Calculated properties

[r2SCAN meta-GGA] LuAgOTe (P4/nmm): calculated min. direct gap = 1.60 eV, calculated band gap in the presence of spin-orbit coupling = 1.36 eV
[HISS] Ca2BiSb2 (Immm): calculated VBM–CBM gap = 0.00 eV
[r2SCAN meta-GGA] VNi5Zn4 (P4/mmm): average Bader charge of V = 0.90 e, average Bader charge of Ni = -0.35 e, average Bader charge of Zn = 0.22 e
[r2SCAN meta-GGA] NbVMn4 (F-43m): CIE L* = 81, a* (CIELAB colour) = 0.00, b* (CIELAB color) = 0.00, C*ab = 0.00
[r2SCAN meta-GGA] ZnZrNb2O8 (P2), temp. 300 K: phonon frequency at 50% of cumulative κ_lat (grain size 100 nm) = 80 cm⁻¹, phonon frequency at 90% of cumulative κ_lat (grain size 100 nm) = 290 cm⁻¹
[r²SCAN+U] o-LiMnO2: average on-site harmonic force constant for lithium = 47 N/m, average on-site harmonic force constant for manganese = 342 N/m, average on-site harmonic force constant for oxygen = 194 N/m
[r²SCAN+D4] Bi2Se3 (C2/m): theoretical density = 7.21 g/cm^3, energy relative to the most stable decomposition products = 31 meV per atom; vs lab value: Bi2Se3 (tetradymite, R-3m): density 7.51 g/cm³
[r2SCAN meta-GGA] Ir2AgSn4 (R-3m): reflectance (λ = 450 nm) = 48 %, reflectance (λ = 550 nm) = 50 %, reflectance (λ = 633 nm) = 51 %, reflectance (λ = 650 nm) = 52 %